YCs₃F₆ (P2₁/c) was studied in DFT-r2SCAN, where its unit-cell volume (20 atoms) equals 476.4 Å³ and its volume per atom equals 23.82 Å³. ZrCo₂Si₂ (Fmmm) was studied in PET-OMAD-S (machine-learned potential), where its volume of the unit cell equals 262.8 Å³, its number of atoms in the cell equals 20 and its volume per atom equals 13.14 Å³. lanthanum vanadate (I4₁/a) was studied in DFT-r2SCAN, where its conventional cell volume (Z = 4) equals 323.0 Å³ and its volume per atom equals 13.46 Å³. Within DFT-PBEsol, rock-salt tin telluride is found to have a unit-cell volume (8 atoms) of 247.2 Å³. Within r²SCAN+rVV10, antiperovskite Ca₃SbN is found to have a conventional cell volume (Z = 1) of 112.6 Å³ and a volume per atom of 22.52 Å³. Au₃Co (I4/mmm) was studied in DFT-r2SCAN (remark: not the ground state), where its cell volume V equals 129.8 Å³ and its number of formula units Z equals 2. MgMn5S3Se3 (P3m1) was studied in MACE-MPA-0 (machine-learned potential), where its unit cell volume (Z = 1) equals 297.9 Å³. Within DFT (LDA), TiMo₃S₈ (P6̄m2) is found to have a unit cell volume (12 atoms) of 204.4 Å³. ZnVBrCl3 (Pmc21) was studied in r²SCAN+U, where its cell volume V (Z = 2) equals 300.1 Å³. GaAlNb₂Zr₂ (Cmcm) was studied in r²SCAN+SOC, where its cell volume equals 460.0 Å³ and its number of atoms in the cell equals 24. Within DFT-r2SCAN, In₂Sr (Imma) is found to have a unit cell volume of 358.9 Å³ and a number of atoms in the cell of 12. Within DFT-r2SCAN, AlCaSi (P6₃/mmc) is found to have a unit cell volume of 134.3 Å³ and a number of atoms in the cell of 6. Within r²SCAN+SOC, Pt₂B (P6₃/mmc) is found to have a conventional cell volume (Z = 2) of 76.50 Å³. In₃Sc₃YN₇ (R3m) was studied in DFT (LDA), where its cell volume V (hexagonal axes, Z = 3) equals 501.7 Å³ and its volume per atom equals 11.95 Å³. Cu₃Al₂Ge (R3̄m) was studied in DFT (LDA), where its cell volume (hexagonal axes) equals 241.1 Å³ and its number of formula units Z equals 3. Within r²SCAN+U+rVV10, V₂LiSbOF₁₄ (Cc) is found to have a conventional cell volume (Z = 4) of 940.1 Å³ and a volume per atom of 12.37 Å³.